TlGa25SbAs25 in R3 / r²SCAN / electron Fröhlich coupling constant α: 0.050 / binding energy of the large electron polaron: 1.7 meV / phonon-renormalised electron mass (Fröhlich polaron): 0.046 mₑ / dimensionless Fröhlich parameter α (holes): 0.15 / hole Fröhlich polaron binding energy E_pol: 4.9 meV / effective mass of the large hole polaron: 0.407 mₑ